## Be3Co4V [R-3m, no. 166]
r²SCAN results
bulk modulus: 202 GPa

## Sc2Si3 [Fdd2, no. 43]
r²SCAN results
remark: without LO-TO splitting
top optical phonon: 384 cm-1

## Fe4PdNi5 [Pmmm]
GGA-PBEsol results
density of states within about 0.2 eV of the Fermi level: 0.728 states/eV per atom
spin polarisation near the Fermi level: -48.15 %
shear modulus (Hill average): 93.75 GPa
Young's modulus (Hill average): 245.2 GPa
largest spin moment on one atom: 2.766 μB
Poisson's ratio (Hill average): 0.308

## La3BeInS7 [P63]
r²SCAN shifted to the HSE06 gap results
calculated onset above band gap: 0.13 eV
onset of direct absorption at 10 per μm: 3.71 eV
direct absorption at 589 nm: 0.00 per μm
efficiency of an ideal solar cell 0.5 μm thick by direct absorption: 8.0 %

## Br3Fr2Li [Cmcm, no. 63]
HSE06 results
calculated band gap: 5.25 eV

## FeLa4Mg [F-43m, no. 216]
r²SCAN results
field gradient Vzz (Mg): -0.17 ×10²¹ V/m²
field gradient's asymmetry (Mg): 0.66
quadrupole coupling size (Mg): 0.833 MHz
highest NQR line (Mg): 0.233 MHz
field gradient Vzz (Fe): 1.12 ×10²¹ V/m²
field gradient's asymmetry (Fe): 0.36

## B3 aluminium arsenide, vanadium dopant on an Al site
r²SCAN with HSE06 band edges results
unpaired electrons (charge +1): 1
unpaired electrons (charge 0): 2
unpaired electrons (charge -1): 3

## B2Ba2O6Sr [C2/m, no. 12], hole transport
HSE06 + SOC results
highest power factor over relaxation time (300 K): 11 ×10¹⁰ W/(m K² s)
highest power factor over relaxation time (600 K): 22 ×10¹⁰ W/(m K² s)
highest power factor over relaxation time (900 K): 23 ×10¹⁰ W/(m K² s)

## Hf2TaNbGe2 [P-4m2]
r²SCAN results
volume: 18.2 Å³/atom

## CoGaMn2 [F-43m, no. 216], ε_biax = +3.6% in the (001) plane, all other strains zero
PBEsol+SOC results
density of states within about 0.2 eV of the Fermi level: 0.773 states/eV per atom
largest spin moment on one atom: 3.397 μB
largest orbital moment on one atom, in size: 0.063 μB

## Al2Ca [P6_3/mmc, no. 194]
r²SCAN results
wavelength (dip in reflectance): 440 nm
reflectance (dip in reflectance): 57 %

## Rb2ScPuS4 [P2/m]
r²SCAN+rVV10 results
electrons per atom (filled shells, Rb 4p): 6.0
band centre from the valence band top (filled shells, Rb 4p): -11.76 eV
electrons per atom (filled shells, Sc 3d): 1.5
electrons per atom (filled shells, Pu 6d): 2.1
electrons per atom (filled shells, Pu 5f): 5.3
band centre from the valence band top (filled shells, Pu 5f): -0.65 eV

## LaO9Sb3 [Cmcm, no. 63]
r²SCAN results
energy above hull: 0.0 meV/atom
cohesive energy: 4.87 eV/atom
density: 6.25 g/cm³
formation energy with spin-orbit coupling: -2.004 eV/atom

## S4VW [P-3m1, no. 164], Sc dopant on a vanadium site, substitution level 1/6
PBEsol+DMFT results
largest lasting moment of a d shell in the paramagnet: 0.493 μB
largest instantaneous moment of a d shell: 1.813 μB

## Al6Au8Pd [R-3, no. 148]
r²SCAN results
mean Bader charge (Pd): -1.23 e
mean Bader charge (Au): -1.29 e
mean Bader charge (Al): 1.93 e

## Br4Cs2NpO2 [C2/m, no. 12]
r²SCAN+rVV10 shifted to the HSE06 gap results
refractive index at 589 nm (at 51° from c): 1.79
refractive index at 589 nm (at 38° from a): 1.93
refractive index at 589 nm (along b): 1.96